{"compound": "Ba3CaLaFe5O13", "space_group": "P4/mmm", "method": "r²SCAN+U", "mass density [g/cm3]": 5.86, "E_hull (compound itself excluded from the hull) [meV per atom]": 13}
{"compound": "Os3Ge7", "space_group": "Im-3m", "method": "r2SCAN", "mass density [g/cm3]": 10.78, "E_hull (compound itself excluded from the hull) [meV per atom]": 57, "E_coh [eV per atom]": 5.15, "Fermi-level density of states [per eV per atom]": 0.45}
{"compound": "a-LaYAlON (23.9 at.% La, 10.6 at.% Y, 9.8 at.% Al, 34 at.% O and 21.7 at.% N)", "method": "r²SCAN+rVV10", "remark": "a learned potential made the glass", "ρ [g/cm3]": 5.48}
{"compound": "BiPd2ZrS6", "space_group": "P-1", "method": "r²SCAN+rVV10", "mass density [g/cm3]": 5.09, "E_hull (compound itself excluded from the hull) [meV per atom]": 152, "E_coh [eV per atom]": 4.29}
{"compound": "Ca2LuInSe4", "space_group": "Cmmm", "method": "r2SCAN", "mass density [g/cm3]": 5.29, "E_hull (compound itself excluded from the hull) [meV per atom]": 51, "E_coh [eV per atom]": 4.48}
{"compound": "FeNi2Pt", "space_group": "Cmcm", "method": "r2SCAN", "mass density [g/cm3]": 12.53, "E_hull (compound itself excluded from the hull) [meV per atom]": 19, "E_coh [eV per atom]": 5.14, "Fermi-level density of states [per eV per atom]": 0.63}
{"compound": "ScIn2S4", "space_group": "P1", "method": "r²SCAN+rVV10", "mass density [g/cm3]": 4.17, "E_hull (compound itself excluded from the hull) [meV per atom]": 40, "E_coh [eV per atom]": 4.34}
{"compound": "a-ITO (In:Sn = 77:23)", "method": "r²SCAN+rVV10", "remark": "a learned potential made the glass", "ρ [g/cm3]": 6.80}
{"compound": "Pd2CrSe6", "space_group": "C2/m", "method": "r²SCAN+rVV10", "remark": "elastically unstable", "mass density [g/cm3]": 6.34}
{"compound": "YKSTe", "space_group": "R3m", "method": "r2SCAN", "mass density [g/cm3]": 3.870, "mean nearest-neighbour (NN) spacing [angstrom]": 3.012, "unit-cell edge length a [angstrom]": 4.216, "c-axis lattice parameter [angstrom]": 24.05, "average of the 7 shortest interatomic distances from the K site [angstrom]": 3.450}
{"compound": "Zr2Re3Zn", "space_group": "R-3m", "method": "r2SCAN", "mass density [g/cm3]": 13.13, "E_hull (compound itself excluded from the hull) [meV per atom]": 19, "E_coh [eV per atom]": 6.30, "Fermi-level density of states [per eV per atom]": 0.50}
{"compound": "a-HfLaON (26.9 at.% Hf, 11.5 at.% La, 42.5 at.% O and 19.1 at.% N)", "method": "r²SCAN+rVV10", "remark": "a learned potential made the glass", "ρ [g/cm3]": 8.52}
{"compound": "Sr2CuBi", "space_group": "Fm-3m", "method": "HSE06", "mass density [g/cm3]": 5.844, "mean nearest-neighbour (NN) spacing [angstrom]": 3.457, "unit-cell edge length a [angstrom]": 7.984, "average distance between Cu and its 8 nearest neighbours [angstrom]": 3.457}
{"compound": "CsNaCaH4", "space_group": "I4mm", "method": "PBEsol", "mass density [g/cm3]": 2.446, "mean nearest-neighbour (NN) spacing [angstrom]": 2.366, "unit-cell edge length a [angstrom]": 4.388, "c-axis lattice parameter [angstrom]": 14.10, "average of the 9 shortest interatomic distances from the Na site [angstrom]": 2.943}
{"compound": "Ti3NbPd8", "space_group": "C2/m", "method": "PBEsol", "mass density [g/cm3]": 10.04, "mean nearest-neighbour (NN) spacing [angstrom]": 2.680, "unit-cell edge length a [angstrom]": 9.670, "b-axis lattice constant [angstrom]": 8.454, "c-axis lattice parameter [angstrom]": 4.645, "interaxial angle β in the conventional cell [deg]": 108.7}
{"compound": "BaW2O7", "space_group": "C2/c", "method": "r2SCAN", "mass density [g/cm3]": 7.57, "E_hull (compound itself excluded from the hull) [meV per atom]": 38, "E_coh [eV per atom]": 6.38}
{"compound": "MnNi5Ge3", "space_group": "P63/mcm", "method": "r2SCAN", "mass density [g/cm3]": 8.71, "E_hull (compound itself excluded from the hull) [meV per atom]": 51, "E_coh [eV per atom]": 4.48, "Fermi-level density of states [per eV per atom]": 0.48}
{"compound": "Nb2VCrAs4", "space_group": "P2/m", "method": "r2SCAN", "mass density [g/cm3]": 7.07, "E_hull (compound itself excluded from the hull) [meV per atom]": 57, "E_coh [eV per atom]": 4.67, "Fermi-level density of states [per eV per atom]": 0.39}
{"compound": "amorphous Co-Nb-Sc alloy (18 at.% Nb and 14 at.% Sc, balance Co)", "method": "r2SCAN", "remark": "a learned potential made the glass", "ρ [g/cm3]": 7.73}
{"compound": "Fe4Ni3", "space_group": "P-1", "method": "r2SCAN", "mass density [g/cm3]": 8.41, "E_hull (compound itself excluded from the hull) [meV per atom]": 30, "E_coh [eV per atom]": 4.71, "Fermi-level density of states [per eV per atom]": 0.69}
{"compound": "NiPtO2", "space_group": "R-3m", "method": "r2SCAN", "mass density [g/cm3]": 11.15, "E_hull (compound itself excluded from the hull) [meV per atom]": -86, "E_coh [eV per atom]": 4.93, "Fermi-level density of states [per eV per atom]": 0.41}
{"compound": "Zr4CN3", "space_group": "R-3m", "method": "r2SCAN", "mass density [g/cm3]": 7.05, "E_hull (compound itself excluded from the hull) [meV per atom]": 14, "E_coh [eV per atom]": 7.31, "Fermi-level density of states [per eV per atom]": 0.29}
{"compound": "Zn4OS3", "space_group": "Pmn21", "method": "r2SCAN", "mass density [g/cm3]": 4.477, "mean nearest-neighbour (NN) spacing [angstrom]": 2.118, "unit-cell edge length a [angstrom]": 7.316, "b-axis lattice constant [angstrom]": 6.331, "c-axis lattice parameter [angstrom]": 5.985, "avg. 1NN shell distance (Zn site) [angstrom]": 2.000}
{"compound": "CdI2-type titanium ditelluride", "lab value": "density = 6.34 g/cm³ (hexagonal)", "method": "vdW-DF3-opt2", "mass density [g/cm3]": 6.38, "E_hull (compound itself excluded from the hull) [meV per atom]": -27, "Fermi-level density of states [per eV per atom]": 0.52}